Crystal & Symmetry & Functional & Result \\
\hline
Rb$_3$Ca$_2$PuO$_6$ & No. 12 & r2SCAN+U & average Bader volume of Rb 23.1 Å³; average Bader volume of Ca 12.2 Å³; average Bader volume of Pu 15.1 Å³; average Bader volume of O 16.1 Å³ \\
Ac3Ni2AlO9 & P-3m1 & r2SCAN+U & net spin moment 0.13 μB per atom \\